Simulation summary

Cu<sub>3</sub>MoO<sub>6</sub> (P-1)
functional: DFT-r2SCAN
cell volume V (80 atoms): 892.8 Å³

ordered W<sub>0.5</sub>Mo<sub>0.5</sub>S<sub>1.5</sub>Se<sub>0.5</sub> (R3m)
functional: rev-vdW-DF2
cell volume V (hexagonal axes): 333.3 Å³
number of atoms in the cell: 18

MnCrB2 (Amm2)
functional: DFT-r2SCAN
cell volume V (Z = 2): 67.35 Å³

CoRh<sub>3</sub>Al<sub>10</sub> (P6<sub>3</sub>/mmc)
functional: DFT-r2SCAN
cell volume V (28 atoms): 409.6 Å³

ordered Ga<sub>0.5</sub>Al<sub>0.5</sub>P<sub>0.75</sub>As<sub>0.25</sub> (Cm)
functional: SevenNet-0 (machine-learned potential)
cell volume V (16 atoms): 344.8 Å³
volume per atom: 21.55 Å³

Cr<sub>2</sub>N (chromium heminitride) (I4<sub>1</sub>/amd)
functional: PET-OMat-S (machine-learned potential)
cell volume V (12 atoms): 116.9 Å³

K1 Li4 Rb3 Te4 (P1̄, no. 2)
functional: DFT-PBEsol
cell volume V: 741.2 Å³
number of formula units Z: 2
volume per atom: 30.88 Å³

MgTlO<sub>6</sub>I (P312)
functional: DFT-PBEsol
cell volume V (Z = 1): 109.6 Å³

ordered Mg<sub>0.375</sub>Zn<sub>0.625</sub>O (Pm)
functional: rigid-ion Morse (force field)
cell volume V: 188.7 Å³
number of atoms in the cell: 16

IrSeBr (Pmmn)
functional: BEEF-vdW
cell volume V (Z = 2): 156.6 Å³

KFe2P2 (I4/mmm)
functional: DFT-r2SCAN
cell volume V (10 atoms): 196.0 Å³

Ti2WC2 (Cm)
functional: TM
cell volume V: 115.3 Å³
number of atoms in the cell: 10

Zn<sub>3</sub>S<sub>2</sub>Se (P-4m2)
functional: DFT-r2SCAN
cell volume V: 246.7 Å³
number of formula units Z: 2

Ru2NbAl (Fm-3m)
functional: DFT-r2SCAN
cell volume V (Z = 4): 233.1 Å³

ZrAu<sub>2</sub>AsP (P2<sub>1</sub>/m)
functional: r²SCAN+rVV10
cell volume V (70 atoms): 1240 Å³
volume per atom: 17.71 Å³

Fe<sub>3</sub>Br<sub>5</sub>F<sub>2</sub> (P2/m)
functional: r²SCAN+U
cell volume V (Z = 2): 501.8 Å³

SnBr2 (P-3m1)
functional: DFT (LDA)
cell volume V: 94.40 Å³
number of formula units Z: 1
volume per atom: 31.47 Å³

Sc<sub>2</sub>O(OH)<sub>2</sub>Br<sub>2</sub>·H<sub>2</sub>O (P-1)
functional: r²SCAN+rVV10
cell volume V (24 atoms): 329.3 Å³

beta-Sn (I41/amd)
functional: GFN1-xTB (tight binding)
cell volume V (4 atoms): 88.93 Å³
volume per atom: 22.23 Å³

NaBa<sub>2</sub>O<sub>6</sub>I (Fm-3m)
functional: DFT (LDA)
cell volume V: 559.9 Å³
number of formula units Z: 4

α-trimagnesium diantimonide
functional: PET-OMAD-S (machine-learned potential)
cell volume V: 128.5 Å³
number of formula units Z: 1

RuNiAu<sub>2</sub> (P4mm)
functional: DFT-r2SCAN
remark: doubtful: the cells may be in different spin or electronic states, so their differences needn't come from the stated change
cell volume V (4 atoms): 59.23 Å³

K<sub>2</sub>YBiSe<sub>4</sub> (P2/m)
functional: DFT-HSE06
cell volume V: 238.8 Å³
number of atoms in the cell: 8
volume per atom: 29.85 Å³

Na<sub>6</sub>CrO<sub>4</sub>(O<sub>2</sub>)<sub>2</sub> (P2<sub>1</sub>/c)
functional: DFT-r2SCAN
cell volume V (60 atoms): 798.6 Å³